First-principles data

Formula  Space group  Case  Theory  Remark  Result  experiment
Ca-Mg-Bi compound CaMg2Bi2  #164  -  HSE  -  calculated smallest valence-to-conduction band separation at the same k-point 1.09 eV  -
BaNi2O4  P6322  -  r2SCAN+U  -  mass density 4.87 g cm⁻³; energy relative to competing phases 220 meV atom⁻¹  -
SbIn  #221  keeping the RhIn lattice  r²SCAN  -  N(E) within ~0.2 eV of E_F 0.377 states/eV per atom; mean Fermi velocity ⟨v_F⟩ 17.19 10⁵ m/s; direction-averaged Drude plasma frequency 14.81 eV; direction-averaged resistivity scaling figure of merit (ρ_0λ) 4.362 10⁻¹⁶ Ω m²  -
Ba-Sr-Pd compound Ba3Sr4Pd  #87  -  r²SCAN  -  mass density 3.46 g cm⁻³; crystal binding energy relative to isolated atoms 2.31 eV per atom; electronic density of states at the Fermi level N(E_F) 0.89 per eV per atom  -
c-boron arsenide  -  -  GGA-PBE  -  harmonic average of the effective mass of holes over crystal directions 0.235 mₑ  -
In2AlP2As  #119  -  DFT-LDA  -  formation energy from the elements -0.33 eV per atom  -
diamond cubic silicon  #227  -  r²SCAN  -  calculated energy band gap 0.79 eV  band gap 1.1 eV (bulk)
chalcopyrite CdSnP2  I-42d  -  RPBE  -  formation energy from the elements -0.11 eV per atom  formation enthalpy -89.8 kJ/mol
molybdenum aluminum nitride (Mo2AlN)  #194  -  PW91  -  N(E) within ~0.2 eV of E_F 0.791 states/eV per atom  -
lead magnesium tungstate  #225  -  r²SCAN  -  mass density 9.42 g cm⁻³; energy relative to competing phases 16 meV atom⁻¹; crystal binding energy relative to isolated atoms 5.32 eV per atom  Pb2MgWO6 (C2221): density 9190 kg/m³
chromium tungsten fluoride (CrWF6)  #146  -  r2SCAN+U  the magnetic order is undecided  net spin moment 0.75 μB per atom  -
Na2AuP  Cmcm  temperature: 300  Boltzmann equation in PET-MAD (on a structure that the potential relaxed and DFT didn't)  -  cutoff MFP giving half of the total lattice thermal conductivity at 300 K by the BTE with a machine-learned force field 6.7 nm  -